Calculated properties

With r2SCAN+rVV10, we obtain for Cu2ZnSiSeS3 (Cm) a largest longitudinal-mode acousto-optic figure of merit of 5.65 10⁻¹⁵ s³/kg, a max. Brillouin FOM (n⁷p²/ρv) of 333 10⁻⁹ m² s/kg, an orientation-averaged dn/dp of 0.26 10⁻³ per GPa and a maximum stress-optic coefficient of 31.12 per TPa.

Calculations on F on S's site in Zr2SeS3 (C2/m) (site 4i at 0.37 0 0.05) with r2SCAN+rVV10 with HSE06 band edges yield a (0/+1) CTL above the VBM of 1.33 eV and a (0/+1) CTL below the CBM of 0.01 eV.

Calculations on zinc on the palladium site (Zn_Pd) in PdZnSr2O5 (Cmc21) with r2SCAN with HSE06 band edges (remark: further charges may be stable) yield a number of unpaired electrons in the 0 charge state of 0.00, a number of unpaired electrons in the -1 charge state of 1 and a number of unpaired electrons in the -2 charge state of 0.00.

Calculations on a vacancy on the nitrogen sublattice (V_N) in MgCa2Li4Si2N6 (C2/m) (crystallographic position 8j, x/a = 0.18, y/b = 0.14, z/c = 0.25) with r2SCAN with HSE06 band edges (remark: further charges may be stable) yield a (+2/+3) CTL above the VBM of 0.45 eV, a (+2/+3) CTL below the CBM of 4.14 eV, a (+1/+2) CTL above the VBM of 1.00 eV, a (+1/+2) CTL below the CBM of 3.59 eV, a (0/+1) CTL above the VBM of 3.62 eV and a (0/+1) CTL below the CBM of 0.97 eV.